DFT results

r2SCAN meta-GGA gives Na2CdSe2 [P3m1] a net moment of 0.00 μB/formula unit.
r2SCAN meta-GGA gives Pd<sub>4</sub>Si<sub>4</sub>Sr [#87] a net moment of 0.00 μB/formula unit.
rev-vdW-DF2 gives D022 Al<sub>3</sub>V a net moment of 0.00 μB/formula unit.
HSE12s predicts that IrRh2Co4 [C2/m] (remark: another spin order may be lower) has a net moment of 10.72 μB/formula unit.
r2SCAN meta-GGA gives Al<sub>3</sub>ClGe<sub>3</sub>Li<sub>4</sub>O<sub>12</sub> sodalite a net moment of 0.00 μB/formula unit.
r2SCAN meta-GGA predicts that GeNb<sub>2</sub>O<sub>5</sub> [#47] has a net moment of 0.00 μB/formula unit.
OFR2 predicts that Fe<sub>7</sub>Ni [#225] (remark: not the ground state) has a net moment of 19.0 μB/formula unit.
r2SCAN meta-GGA predicts that Ni<sub>3</sub>O<sub>11</sub>Sr<sub>6</sub> [#71] (remark: the magnetic order is undecided) has a net moment of 2.32 μB/formula unit.